When intermetallic Hf3CuAu2Al3 in P-62m, No. 189 is calculated with DFT-r2SCAN, the N(EF) is 0.33 per eV per atom. When the niobium vanadium oxide NbVO4 in I41md, No. 109 is calculated with r2SCAN+U, the principal component of the electric field gradient at the niobium site is -2.65 ×10²¹ V/m², the (Vxx − Vyy)/Vzz at the Nb site is 0.63, the magnitude of CQ(Nb) is 20.5 MHz, the highest nuclear quadrupole resonance frequency of niobium is 3.30 MHz, the principal component of the electric field gradient at the vanadium site is -6.60 ×10²¹ V/m² and the (Vxx − Vyy)/Vzz at the V site is 0.49. We ran r2SCAN+rVV10 on amorphous Si0.5Mg0.4Li0.1Ox (remark: a learned potential made the glass) and found that its Cahill-Pohl lower limit to the thermal conductivity at 300 K is 1.2 W/(m K), its high-temperature amorphous limit of thermal conductivity (Cahill–Pohl) is 1.4 W/(m K), its P-wave velocity VP is 6.23 km s⁻¹ and its transverse sound velocity is 3.50 km s⁻¹. We ran r2SCAN, of the electrons alone, at long wavelengths on Si2C5 in Pna21 and found that its optical birefringence is 0.289 and its index of refraction (n) is 2.637. When RhSn2 in I4/mcm is calculated with DFT-r2SCAN, the plasma frequency is 5.01 eV, the RMS Fermi velocity is 7.17 ×10⁵ m/s, the product of resistivity and mean free path is 15.4 ×10⁻¹⁶ Ω m², the plasma frequency along the direction where it is lowest is 4.26 eV, the ħω_p (max) is 5.35 eV and the resistivity–mean free path product along the best axis is 14.0 ×10⁻¹⁶ Ω m². We ran DFT-r2SCAN on intermetallic TaCo4Rh in F-43m, No. 216 and found that its magnetization is 1.14 T and its spin polarisation at the Fermi level is -51 %. We ran HSEsol on LaTaN2O in P3221, No. 154 (remark: doubtful: it includes the strain energy of another functional's geometry) and found that its ΔE relative to Fmmm is -30.64 meV atom⁻¹. When KNa2Ba2H5Br2 in I4/mmm, No. 139 is calculated with HSEsol, the calculated minimum direct band gap is 4.24 eV, the mass per unit volume is 3.43 g/cm^3 and the decomposition energy (negative if stable) is 49 meV atom⁻¹.